Formula & Symmetry & Functional & Remark & Result \\
\hline
HfSe6Th2 & P-31m & r2SCAN+rVV10 & - & unit-cell volume (9 atoms) 275.0 Å³ \\
As2Ga5N2Sb & Cm & PET-OMAD-S (machine-learned potential) & - & volume of the conventional unit cell 363.9 Å³; number of atoms in the cell 20; volume per atom 18.19 Å³ \\
Al6La & Pm-3m & PET-MAD-S 1.6 (machine-learned potential) & - & conventional cell volume 221.5 Å³; number of atoms in the cell 7 \\
ReAl2 & I4/mmm & r2SCAN & - & unit cell volume 86.22 Å³; number of atoms in the cell 6 \\
AgBiCl2Se & Cmcm & r2SCAN+rVV10 & - & unit cell volume 499.6 Å³; number of formula units Z 4 \\
CaHf(BO3)2 & R-3 & r2SCAN & - & cell volume V (hexagonal axes) 337.2 Å³; number of formula units Z 3 \\
CaGaInS4 & P4/nbm & PBEsol & - & unit cell volume 312.3 Å³; number of formula units Z 2 \\
Bi15GaLa16O48 & R3 & HSE06 & - & unit cell volume (hexagonal axes) 4051 Å³; number of formula units Z 3 \\
AuBaO2 & C2/m & WC & - & unit cell volume 178.8 Å³; number of atoms in the cell 8 \\
Ga5N2P2Sb & R3m & r2SCAN & - & cell volume (hexagonal axes) 540.9 Å³; number of atoms in the cell 30 \\
magnesium indium telluride & I-42m & PET-OMat-S+D3(BJ) (machine-learned potential) & - & unit-cell volume 480.1 Å³; number of formula units Z 2; volume per atom 34.30 Å³ \\
Ag3Au3Ti4 & Cmmm & PBEsol & - & volume of the unit cell 330.5 Å³; number of atoms in the cell 20; volume per atom 16.53 Å³ \\
GaAlO3 & R3c & r2SCANh & - & volume of the conventional unit cell (hexagonal axes) 268.8 Å³; number of atoms in the cell 30 \\
TaMn2Ga & P4/mmm & r2SCAN+rVV10 & - & cell volume 54.17 Å³; number of atoms in the cell 4; volume per atom 13.54 Å³ \\
LaCu2InO5 & Pnma & r2SCAN & - & volume of the conventional unit cell 437.8 Å³; number of formula units Z 4 \\
PtTe & Cmcm & HSE12 & - & unit cell volume (8 atoms) 171.7 Å³; volume per atom 21.46 Å³ \\
InPtS4 & C2/m & r2SCAN+rVV10 & - & volume of the unit cell (24 atoms) 507.4 Å³ \\
Au2CaO8Sr4 & I4/mmm & r2SCAN & - & conventional cell volume (30 atoms) 438.9 Å³; volume per atom 14.63 Å³ \\
YCuO3 & Pbcm & r2SCAN+U & - & unit cell volume 241.6 Å³; number of atoms in the cell 20 \\
InAuO2 & P63/mmc & HSE06 & - & unit cell volume (Z = 2) 118.0 Å³ \\
AlCrLu2O6 & P4/mmm & CHGNet 0.3.0 (machine-learned potential) & not the ground state & volume of the unit cell 105.6 Å³; number of formula units Z 1 \\
Pd2Sb & Cmc2_1 & HSEsol & - & unit cell volume 403.8 Å³; number of formula units Z 8 \\
AsIn3PSb & Imm2 & PET-MAD-S 1.6 (machine-learned potential) & - & volume of the conventional unit cell (Z = 2) 354.0 Å³ \\
plutonyl(VI) sulfate & P2_1/c & r2SCAN & - & conventional cell volume (Z = 4) 522.9 Å³ \\